Calculations on hexagonal Co₃Ge₂ in P6̄m2, No. 187 with PBEsol (remark: other calculations of this phase find no net moment) yield a net magnetic moment per f.u. of 1.89 μ_B.
With PBEsol, we obtain for VPtNi2Si4 in Pm (remark: another spin order may be lower) a net magnetic moment per f.u. of 0.58 μ_B.
Calculations on hexagonal Nb₂Mn₁₂P₇ in P6̄, No. 174 with r2SCAN yield a net magnetic moment per f.u. of 0.00 μ_B.
With r2SCAN, we obtain for rock-salt TbAs (remark: other calculations of this phase find no net moment) a net magnetic moment per f.u. of 6.00 μ_B.
With r2SCAN+U, we obtain for mawbyite (PbFe₂(AsO₄)₂(OH)₂) a net magnetic moment per f.u. of 0.00 μ_B.
Calculations on Ba5Bi6O18 in R3m with r2SCAN yield a net magnetic moment per f.u. of 0.00 μ_B.
Calculations on Mg2AlSbN4 in I-4 with r2SCAN+rVV10 yield a net magnetic moment per f.u. of 0.00 μ_B.
With r2SCAN+rVV10, we obtain for triclinic P₄S₁₀ in P1̄, No. 2 a net magnetic moment per f.u. of 0.00 μ_B.